DFT results

La2MnTaN5 (Cmc21) by r²SCAN => La 5d orbital occupancy per atom 1.4, normalized first moment of the occupied La 5d projected density of states about E_F -3.96 eV, La 4f orbital occupancy per atom 0.2, normalized first moment of the occupied La 4f projected density of states about E_F -3.07 eV, Mn 3d orbital occupancy per atom 5.1, normalized first moment of the occupied Mn 3d projected density of states about E_F -4.20 eV
K2Cd3SnP4 (potassium cadmium tin phosphide) (Cm) by r2SCAN+rVV10 => K 3p orbital occupancy per atom 6.0, normalized first moment of the occupied K 3p projected density of states about E_F -14.31 eV, Cd 4d orbital occupancy per atom 10, normalized first moment of the occupied Cd 4d projected density of states about E_F -8.67 eV, Sn 5s orbital occupancy per atom 1.3, normalized first moment of the occupied Sn 5s projected density of states about E_F -8.36 eV
C10H9IO2S (P-1) by r2SCAN+rVV10 => C 2p orbital occupancy per atom 2.8, mean energy of the filled carbon 2p states measured from the valence band edge -4.99 eV, H 1s orbital occupancy per atom 0.7, mean energy of the filled hydrogen 1s states measured from the valence band edge -5.66 eV, O 2p orbital occupancy per atom 4.5, mean energy of the filled oxygen 2p states measured from the valence band edge -4.05 eV
Yb2Ru3RhSi4 (ytterbium ruthenium rhodium silicide) (P-4m2) by r²SCAN => Rh 4d orbital occupancy per atom 8.4, normalized first moment of the occupied Rh 4d projected density of states about E_F -3.20 eV, Si 3p orbital occupancy per atom 2.7, normalized first moment of the occupied Si 3p projected density of states about E_F -3.59 eV
Er-Mg compound Er5Mg24 (I-43m) by r²SCAN => Er 5d orbital occupancy per atom 2.7, normalized first moment of the occupied Er 5d projected density of states about E_F -1.28 eV
La5Ag4Ga (P4/mmm) by r²SCAN => Ga 4s orbital occupancy per atom 1.2, normalized first moment of the occupied Ga 4s projected density of states about E_F -5.97 eV, Ga 4p orbital occupancy per atom 2.0, normalized first moment of the occupied Ga 4p projected density of states about E_F -1.45 eV
LaNiSi (lanthanum nickel silicide) (P-6m2) by r²SCAN => La 5d orbital occupancy per atom 2.2, normalized first moment of the occupied La 5d projected density of states about E_F -2.27 eV, La 4f orbital occupancy per atom 0.2, normalized first moment of the occupied La 4f projected density of states about E_F -1.45 eV, Ni 3d orbital occupancy per atom 8.9, normalized first moment of the occupied Ni 3d projected density of states about E_F -1.80 eV
H3Br2I (Cmc21) by r2SCAN+rVV10 => H 1s orbital occupancy per atom 0.6, mean energy of the filled hydrogen 1s states measured from the valence band edge -4.83 eV, I 5p orbital occupancy per atom 5.1, mean energy of the filled iodine 5p states measured from the valence band edge -1.26 eV, Br 4p orbital occupancy per atom 5.3, mean energy of the filled bromine 4p states measured from the valence band edge -2.14 eV
SrAu4Cd2 (I4/mmm) by r²SCAN => Au 5d orbital occupancy per atom 9.8, normalized first moment of the occupied Au 5d projected density of states about E_F -4.52 eV, Cd 4d orbital occupancy per atom 10, normalized first moment of the occupied Cd 4d projected density of states about E_F -9.33 eV
Ca3TaNb3N8 (calcium tantalum niobium nitride) (R-3m) by r²SCAN => Ta 5d orbital occupancy per atom 2.7, normalized first moment of the occupied Ta 5d projected density of states about E_F -5.15 eV, Nb 4d orbital occupancy per atom 3.0, normalized first moment of the occupied Nb 4d projected density of states about E_F -4.70 eV, N 2p orbital occupancy per atom 4.3, normalized first moment of the occupied N 2p projected density of states about E_F -4.16 eV
LaRhSi (lanthanum rhodium silicide) (P213) by r²SCAN => La 5d orbital occupancy per atom 2.0, normalized first moment of the occupied La 5d projected density of states about E_F -2.24 eV, La 4f orbital occupancy per atom 0.2, normalized first moment of the occupied La 4f projected density of states about E_F -1.62 eV, Rh 4d orbital occupancy per atom 8.4, normalized first moment of the occupied Rh 4d projected density of states about E_F -2.79 eV
Ca-La-Y-In compound CaLaY2In4 (R-3m) by r²SCAN => In 5s orbital occupancy per atom 1.3, normalized first moment of the occupied In 5s projected density of states about E_F -5.64 eV, In 5p orbital occupancy per atom 2.3, normalized first moment of the occupied In 5p projected density of states about E_F -1.90 eV
Ba-Pd-In compound Ba3Pd4In2 (C2/m) by r²SCAN => In 5p orbital occupancy per atom 2.4, normalized first moment of the occupied In 5p projected density of states about E_F -2.19 eV
Ca2Rh3IrSb4 (calcium rhodium iridium antimonide) (P-4m2) by r²SCAN => Rh 4d orbital occupancy per atom 8.6, normalized first moment of the occupied Rh 4d projected density of states about E_F -2.79 eV, Ir 5d orbital occupancy per atom 8.3, normalized first moment of the occupied Ir 5d projected density of states about E_F -2.97 eV, Sb 5s orbital occupancy per atom 1.6, normalized first moment of the occupied Sb 5s projected density of states about E_F -10.34 eV
CaCuO2 (Cmcm) by r2SCAN+U => Cu 3d orbital occupancy per atom 9.2, mean energy of the filled copper 3d states measured from the valence band edge -3.93 eV, O 2p orbital occupancy per atom 5.3, mean energy of the filled oxygen 2p states measured from the valence band edge -2.70 eV
Sc2Hf6Zr (C2/m) by r²SCAN => Sc 3d orbital occupancy per atom 1.8, normalized first moment of the occupied Sc 3d projected density of states about E_F -1.07 eV, Hf 5d orbital occupancy per atom 3.0, normalized first moment of the occupied Hf 5d projected density of states about E_F -1.50 eV, Zr 4d orbital occupancy per atom 3.1, normalized first moment of the occupied Zr 4d projected density of states about E_F -1.26 eV
TiMnCoSi (titanium manganese cobalt silicide) (F-43m) by r²SCAN => Ti 3d orbital occupancy per atom 3.0, mean energy of the filled titanium 3d states measured from the valence band edge -2.49 eV, Mn 3d orbital occupancy per atom 6.2, mean energy of the filled manganese 3d states measured from the valence band edge -1.35 eV, Co 3d orbital occupancy per atom 8.0, mean energy of the filled cobalt 3d states measured from the valence band edge -2.30 eV
Ag-Al-Sn compound Ag3AlSn (P21/m) by r²SCAN => Sn 5p orbital occupancy per atom 3.0, normalized first moment of the occupied Sn 5p projected density of states about E_F -3.45 eV
Pa2Br8Cl (C2/m) by r2SCAN+rVV10 => Pa 6d orbital occupancy per atom 2.4, Pa 5f orbital occupancy per atom 1.7, mean energy of the filled protactinium 5f states measured from the valence band edge -2.04 eV, Br 4p orbital occupancy per atom 5.1, mean energy of the filled bromine 4p states measured from the valence band edge -3.14 eV, Cl 3p orbital occupancy per atom 5.3
Hf-Rh-Pt-Zn compound HfRhPtZn (F-43m) by r²SCAN => Zn 3d orbital occupancy per atom 10, normalized first moment of the occupied Zn 3d projected density of states about E_F -7.54 eV
YTeO3F (P21/m) by r²SCAN => Y 4d orbital occupancy per atom 1.1, mean energy of the filled yttrium 4d states measured from the valence band edge -3.32 eV, Te 5s orbital occupancy per atom 1.3, mean energy of the filled tellurium 5s states measured from the valence band edge -7.83 eV, Te 5p orbital occupancy per atom 1.9, mean energy of the filled tellurium 5p states measured from the valence band edge -3.88 eV
Rh-Pt-Ga compound RhPtGa3 (Immm) by r²SCAN => Rh 4d orbital occupancy per atom 8.4, normalized first moment of the occupied Rh 4d projected density of states about E_F -2.79 eV, Pt 5d orbital occupancy per atom 8.9, normalized first moment of the occupied Pt 5d projected density of states about E_F -3.75 eV, Ga 4s orbital occupancy per atom 1.1, normalized first moment of the occupied Ga 4s projected density of states about E_F -6.91 eV
K2SeO4 (Fddd) by r²SCAN => K 3p orbital occupancy per atom 6.0, mean energy of the filled potassium 3p states measured from the valence band edge -10.94 eV, Se 4p orbital occupancy per atom 1.4, mean energy of the filled selenium 4p states measured from the valence band edge -4.73 eV, O 2p orbital occupancy per atom 5.0, mean energy of the filled oxygen 2p states measured from the valence band edge -1.66 eV
HfNi2Si3 (hafnium nickel silicide) (I4/mmm) by r²SCAN => Hf 5d orbital occupancy per atom 3.2, normalized first moment of the occupied Hf 5d projected density of states about E_F -3.04 eV, Ni 3d orbital occupancy per atom 8.9, normalized first moment of the occupied Ni 3d projected density of states about E_F -3.00 eV, Si 3p orbital occupancy per atom 3.0, normalized first moment of the occupied Si 3p projected density of states about E_F -4.47 eV